First-principles data

Crystal	Space group	Functional	Remark	Pugh's ratio B/G	Longitudinal wave velocity [km/s]	Transverse wave speed cT [km/s]	vm [km/s]	Characteristic Debye temperature Θ [K]	κL,min [W/(m·K)]
Ba2Sr3Al5Sn	P-6m2	DFT-r2SCAN	metallic, and in good metals electrons carry most of the heat	1.52	4.15	2.46	2.72	260	0.52
LaCoN3 (lanthanum cobalt nitride)	C2/m	DFT-r2SCAN	-	3.65	4.68	2.10	2.37	281	0.79
InCrTeO6	P-31c	r2SCAN+U	-	2.01	6.82	3.73	4.16	550	1.6
CuC10N2H8Cl4	P-1	r2SCAN+rVV10	-	2.27	3.27	1.72	1.93	248	0.70
Ba-Zn-Ga compound Ba2Zn3Ga	Cm	DFT-r2SCAN	metallic, and in good metals electrons carry most of the heat	1.96	3.07	1.69	1.89	185	0.39
Ba3ZnIn4	Pmmn	DFT-r2SCAN	metallic, and in good metals electrons carry most of the heat	2.16	2.91	1.56	1.74	158	0.31
Ca4ScS5 (calcium scandium sulfide)	I4/mmm	DFT-r2SCAN	metallic, and in good metals electrons carry most of the heat	1.42	6.86	4.14	4.57	487	1.1
BaAg4Te3 (barium silver telluride)	P4/mmm	r2SCAN+rVV10	-	3.67	3.04	1.36	1.53	152	0.36
HfSnSb (hafnium tin antimonide)	P4/nmm	DFT-r2SCAN	metallic, and in good metals electrons carry most of the heat	1.77	4.15	2.35	2.62	272	0.60
Mg-Rh-Zn compound MgRh4Zn3	R-3m	DFT-r2SCAN	metallic, and in good metals electrons carry most of the heat	2.26	5.38	2.84	3.17	396	1.1
Mn2FeO5 (manganese iron oxide)	Cmcm	r2SCAN+U	metallic, and in good metals electrons carry most of the heat	2.45	7.47	3.84	4.30	575	1.7
ScAlCO	R-3m	DFT-r2SCAN	-	1.43	10.0	6.02	6.66	876	2.4
Ca2Ga2Se2S3	P-3m1	r2SCAN+rVV10	-	1.83	4.32	2.43	2.70	279	0.61
Ta2WMo2Si3 (tantalum tungsten molybdenum silicide)	Ibam	DFT-r2SCAN	metallic, and in good metals electrons carry most of the heat	1.85	6.11	3.42	3.81	461	1.2
AgInGeS4	I-4	r2SCAN+rVV10	-	2.65	3.63	1.82	2.04	210	0.48
Sc6PdP2S3	C2/m	DFT-r2SCAN	metallic, and in good metals electrons carry most of the heat	1.77	6.60	3.74	4.16	469	1.1
Ta-Nb-V compound Ta3NbV8	P3m1	DFT-r2SCAN	metallic, and in good metals electrons carry most of the heat	3.80	5.38	2.38	2.68	324	0.93
HfZr2Ni2Pd2Sb4	Pm	DFT-r2SCAN	metallic, and in good metals electrons carry most of the heat	2.92	4.31	2.09	2.35	258	0.64
Ti3Ga7	C2/m	DFT-r2SCAN	metallic, and in good metals electrons carry most of the heat	1.70	5.46	3.13	3.48	416	1.1
Cu2GaAlO4 (copper gallium aluminum oxide)	P-3m1	DFT-r2SCAN	-	2.39	7.01	3.64	4.07	555	1.7
BaIn2P2 (barium indium phosphide)	P63/mmc	r2SCAN+rVV10	-	1.59	4.46	2.61	2.89	284	0.59
Ca3CoAl4O10 (calcium cobalt aluminum oxide)	Pca21	r2SCAN+U	-	1.76	7.40	4.21	4.68	596	1.6
Ba7Ta3O15	P1	DFT-r2SCAN	-	2.62	4.21	2.12	2.37	277	0.72
Cu3Ni4ZrO12 (copper nickel zirconium oxide)	Im-3	r2SCAN+U	metallic, and in good metals electrons carry most of the heat	2.58	7.26	3.67	4.11	584	1.9
Ba-Pd-Pt-In compound Ba8PdPt2In	P2/m	DFT-r2SCAN	metallic, and in good metals electrons carry most of the heat	2.56	2.50	1.27	1.42	117	0.21
Sr-Ca-Ga compound SrCaGa3	Cmcm	DFT-r2SCAN	metallic, and in good metals electrons carry most of the heat	1.39	4.51	2.74	3.03	304	0.63
V-W-Mo compound V3WMo	C2/m	DFT-r2SCAN	metallic, and in good metals electrons carry most of the heat	5.07	5.38	2.12	2.41	296	0.91
AgBS2	C2/c	r2SCAN+rVV10	-	1.91	3.86	2.14	2.39	269	0.65
Bi3GaO6 (bismuth gallium oxide)	P21/c	DFT-r2SCAN	-	2.66	4.70	2.35	2.64	327	0.91
ZnSeO3	Pbca	DFT-r2SCAN	-	2.13	4.43	2.38	2.66	332	0.90
Zr2NiGeSi	C2/m	DFT-r2SCAN	metallic, and in good metals electrons carry most of the heat	2.08	6.10	3.30	3.68	432	1.1
Sc-Ni-Al compound Sc4Ni2Al	P63/mmc	DFT-r2SCAN	metallic, and in good metals electrons carry most of the heat	2.45	5.69	2.93	3.28	371	0.93